Calculated properties

formula	space group	case	theory	remark	result
β-Sr2SiO4	#14	-	hybrid DFT (HSE06)	-	theoretical E_gap 6.3 eV
LiAg3Cl4	#121	(100) surface, film thickness 14.5 Å	WC	doubtful: it includes the strain energy of another functional's geometry	surface energy γ 0.3 J/m²